Computed values

[r2SCAN+rVV10] non-crystalline Sn0.08As0.5Sb0.12Te0.3 (remark: a learned potential made the glass): harmonic lattice specific heat CV at 100 K = 0.191 J g⁻¹ K⁻¹, harmonic lattice specific heat CV at 150 K = 0.219 J g⁻¹ K⁻¹, harmonic lattice specific heat CV at 200 K = 0.231 J g⁻¹ K⁻¹, harmonic lattice specific heat CV at 250 K = 0.237 J g⁻¹ K⁻¹, harmonic lattice specific heat CV at 300 K = 0.241 J g⁻¹ K⁻¹, harmonic lattice specific heat CV at 400 K = 0.245 J g⁻¹ K⁻¹
[r2SCAN+rVV10] amorphous Ge24Se54Te22 (remark: a learned potential made the glass): harmonic lattice specific heat CV at 100 K = 0.200 J g⁻¹ K⁻¹, harmonic lattice specific heat CV at 150 K = 0.236 J g⁻¹ K⁻¹, harmonic lattice specific heat CV at 200 K = 0.254 J g⁻¹ K⁻¹, harmonic lattice specific heat CV at 250 K = 0.263 J g⁻¹ K⁻¹, harmonic lattice specific heat CV at 300 K = 0.269 J g⁻¹ K⁻¹, harmonic lattice specific heat CV at 400 K = 0.275 J g⁻¹ K⁻¹
[DFT (r2SCAN)] a-Ni0.74Si0.06B0.2 (remark: a learned potential made the glass): harmonic lattice specific heat CV at 100 K = 0.228 J g⁻¹ K⁻¹, harmonic lattice specific heat CV at 150 K = 0.326 J g⁻¹ K⁻¹, harmonic lattice specific heat CV at 200 K = 0.387 J g⁻¹ K⁻¹, harmonic lattice specific heat CV at 250 K = 0.425 J g⁻¹ K⁻¹, harmonic lattice specific heat CV at 300 K = 0.451 J g⁻¹ K⁻¹, harmonic lattice specific heat CV at 400 K = 0.480 J g⁻¹ K⁻¹
[r2SCAN+rVV10] non-crystalline Hf0.67Si0.18Bi0.15O1.93 (remark: a learned potential made the glass): harmonic lattice specific heat CV at 500 K = 0.343 J g⁻¹ K⁻¹, harmonic lattice specific heat CV at 600 K = 0.355 J g⁻¹ K⁻¹